LaBaNaBr6 (P3, trigonal) by GAM (remark: doubtful: it includes the strain energy of another functional's geometry) -> formation energy -1.94 eV/atom
Ca2ReO4(AsO4) (I-4) by DFT-r2SCAN -> formation energy -2.36 eV/atom
AlAg2Sc (P6_3/mmc, hexagonal) by DFT-r2SCAN -> formation energy -0.27 eV/atom
PdPt2Ru8Mn (Amm2, orthorhombic) by DFT-PBEsol (remark: not the ground state) -> formation energy 0.08 eV/atom
Lu3HfV4O12 (Pm) by DFT-r2SCAN -> formation energy -3.23 eV/atom
Pt0.508Pd0.492 (Fm-3m, cubic), randomly substituted solid solution by DFT-r2SCAN -> formation energy -0.03 eV/atom
Hg2CdMgSe4 (P3m1, trigonal), P3m1 configuration, 30% heteroatomic pairs by SCAN (remark: doubtful: it includes the strain energy of another functional's geometry) -> formation energy -0.62 eV/atom
VWO4 (P21/m), 4 + 4 superlattice by DFT-r2SCAN -> formation energy -2.26 eV/atom